Simulation summary

Task: estimate the r2SCAN+rVV10 result for AlCa₁₁Sb₉ in Iba2.
Answer: average Bader volume of Ca 15.4 Å³, average Bader volume of Al 12.3 Å³ and average Bader volume of Sb 47.9 Å³

Q: What does r2SCAN+SOC give for Au4SnP10 in R3m (remark: The undoped crystal's own electrons and holes change the coefficient by 10 μV/K or more up to 10²⁰ per cm³ at 300 K, up to 10²⁰ at 600 K and up to 10²¹ at 900 K, and the second set's often at heavier doping and lower temperature too. Those values, of which some even have their sign reversed, hang on the overlap, and on giving electrons and holes the same relaxation time. r2SCAN can close a real gap. HSE06 gives these bands no gap)?
A: The undoped conductivity σ divided by scattering time τ at 300 K is 18 ×10¹⁸ per Ω m s, the undoped conductivity σ divided by scattering time τ at 600 K is 19 ×10¹⁸ per Ω m s and the undoped conductivity σ divided by scattering time τ at 900 K is 20 ×10¹⁸ per Ω m s.

Task: estimate the r2SCAN result for CuCoLa₂N in P4/mmm.
Answer: optical reflectivity R at 450 nm 46 %, optical reflectivity R at 550 nm 51 %, optical reflectivity R at 633 nm 52 % and optical reflectivity R at 650 nm 51 %

Task: estimate the r2SCAN result for Ru₂YMg₂ in I4/mmm.
Answer: formation energy 0.0 eV/atom